Calculated properties

the study of a defect (r2SCAN+rVV10, along one configuration coordinate) run on Mg2TeSe (space group R3m), Si on Se's site finished: full width at half-maximum (FWHM) of the defect-related PL band at 300 K = 0.64 eV, Huang–Rhys parameter S of the defect center = 84.6